{"formula": "magnesite (MgCO3)", "sg": "R-3c", "xc": "PET-OMat-S (machine-learned potential)", "volume of the conventional unit cell (hexagonal axes) [Å³]": 289.4, "number of formula units Z": 6}
{"formula": "NbVNi6", "sg": "P-6m2", "xc": "hybrid DFT (HSE06)", "volume of the conventional unit cell [Å³]": 91.04, "number of formula units Z": 1}
{"formula": "Sn2SeTe", "sg": "R-3m", "xc": "DFT (PBE)", "volume of the conventional unit cell (hexagonal axes) [Å³]": 370.8, "number of atoms in the cell": 12}
{"formula": "Cu4TiGeSe6", "sg": "Cm", "xc": "SevenNet-0 (machine-learned potential)", "volume of the conventional unit cell (Z = 2) [Å³]": 534.3}
{"formula": "CaInPd2", "sg": "P4/mmm", "xc": "hybrid DFT (HSE06)", "volume of the conventional unit cell (4 atoms) [Å³]": 76.76}
{"formula": "CO2", "sg": "P6222", "xc": "DFT (PBEsol)", "volume of the conventional unit cell [Å³]": 72.87, "number of formula units Z": 3}
{"formula": "quartz (SiO2)", "sg": "P3121", "xc": "DFT (PBEsol)", "volume of the conventional unit cell (9 atoms) [Å³]": 115.5}
{"formula": "K2BiOF5", "sg": "I4mm", "xc": "PBE0", "volume of the conventional unit cell [Å³]": 357.1, "number of atoms in the cell": 18}
{"formula": "Ge5Si3", "sg": "Cm", "xc": "DFT (r2SCAN)", "volume of the conventional unit cell (16 atoms) [Å³]": 346.7}
{"formula": "L12 LaPd3", "xc": "PBE0", "volume of the conventional unit cell (Z = 1) [Å³]": 74.24, "volume per atom [Å³]": 18.56}
{"formula": "Ge3S4Se2", "sg": "C2/m", "xc": "rev-vdW-DF2", "volume of the conventional unit cell [Å³]": 382.7, "number of formula units Z": 2}
{"formula": "K7TbTe2", "sg": "R-3m", "xc": "r²SCAN+rVV10", "volume of the conventional unit cell (hexagonal axes, Z = 3) [Å³]": 1702}
{"formula": "GaAl5As5Sb", "sg": "P3m1", "xc": "DFT (LDA)", "volume of the conventional unit cell (Z = 1) [Å³]": 279.1, "volume per atom [Å³]": 23.26}
{"formula": "face-centered cubic Zr", "xc": "DFT (PBEsol)", "volume of the conventional unit cell [Å³]": 89.07, "number of atoms in the cell": 4}
{"formula": "Hf7Co6Cu2Sb8", "sg": "Imm2", "xc": "DFT (r2SCAN)", "volume of the conventional unit cell (Z = 2) [Å³]": 878.1, "volume per atom [Å³]": 19.09}
{"formula": "ThCdNAs", "sg": "R-3m", "xc": "hybrid DFT (HSE06)", "volume of the conventional unit cell (hexagonal axes, Z = 6) [Å³]": 499.7}
{"formula": "Hf5Al", "sg": "P-62m", "xc": "revTPSS", "volume of the conventional unit cell (6 atoms) [Å³]": 123.6, "volume per atom [Å³]": 20.59}
{"formula": "LiMnTiBr6", "sg": "P312", "xc": "r²SCAN+U+rVV10", "volume of the conventional unit cell (9 atoms) [Å³]": 235.8}
{"formula": "Sr2CaO3", "sg": "P-3m1", "xc": "DFT (PBE)", "volume of the conventional unit cell [Å³]": 98.68, "number of atoms in the cell": 6}
{"formula": "CuCd2GaTe4", "sg": "I-42m", "xc": "HSE06+D3", "volume of the conventional unit cell (Z = 2) [Å³]": 475.5, "volume per atom [Å³]": 29.72}
{"formula": "SOF2", "sg": "P21", "xc": "r²SCAN+rVV10", "volume of the conventional unit cell [Å³]": 119.4, "number of formula units Z": 2}
{"formula": "VCl3", "sg": "R-3", "xc": "rVV10", "volume of the conventional unit cell (hexagonal axes, Z = 6) [Å³]": 534.2, "volume per atom [Å³]": 22.26}
{"formula": "NiRuAs", "sg": "F-43m", "xc": "DFT (r2SCAN)", "volume of the conventional unit cell (12 atoms) [Å³]": 171.1}
{"formula": "MgSn2HgTe4", "sg": "P2/m", "xc": "DFT (PBEsol)", "volume of the conventional unit cell (8 atoms) [Å³]": 230.2, "volume per atom [Å³]": 28.77}